DFT results

Task: estimate the DFT (r2SCAN) result for orthorhombic Ti$_8$VSb$_2$ [Immm].
Answer: plasma frequency 1.81 eV, rms Fermi velocity 1.76 ×10⁵ m/s, resistivity times mean free path 28.9 ×10⁻¹⁶ Ω m², lowest plasma frequency 1.38 eV, highest plasma frequency 2.15 eV and resistivity times mean free path along best axis 19.0 ×10⁻¹⁶ Ω m²

Q: What does DFT (r2SCAN) give for hexagonal CuGa [P6/mmm]?
A: The permittivity at 633 nm (ε1) is -12 and the permittivity at 633 nm (ε2) is 24.

Task: estimate the DFT (r2SCAN) result for monoclinic CuAu$_3$Ge [P2$_1$/m].
Answer: quadrupole coupling size (Ge) 15.2 MHz and highest NQR line (Ge) 2.43 MHz

Task: estimate the r²SCAN+rVV10 result for monoclinic AuH$_3$SI$_3$ [Pc].
Answer: field gradient Vzz (S) -12.4 ×10²¹ V/m², field gradient's asymmetry (S) 0.36, quadrupole coupling size (S) 20.7 MHz and highest NQR line (S) 10.6 MHz

Q: What does PET-OMat-S (machine-learned potential) give for tetragonal CsLiZnTe$_2$ [I-4m2]?
A: The lowest optical phonon at the zone centre (negative if imaginary) is 44.55 cm⁻¹.

Q: What does r²SCAN shifted to the HSE06 gap give for rhombohedral Rb$_2$Ti(IO$_3$)$_6$ [R-3]?
A: The onset of direct absorption at 1 per μm is 4.16 eV, the computed onset above band gap is 0.16 eV, the onset of direct absorption at 10 per μm is 4.18 eV, the direct absorption at 589 nm is 0.00 per μm and the efficiency of an ideal solar cell 0.5 μm thick by direct absorption is 0.0 %.

Task: estimate the r²SCAN+rVV10 result for C20H14O10Zn [P-1].
Answer: distance to the next valence band 0.00 eV

Q: What does DFT (r2SCAN) give for cubic ScIrCuIn [F-43m]?
A: The mean Bader basin volume (Sc) is 10.2 Å³, the mean Bader basin volume (Ir) is 24.4 Å³, the mean Bader basin volume (Cu) is 14.9 Å³ and the mean Bader basin volume (In) is 16.7 Å³.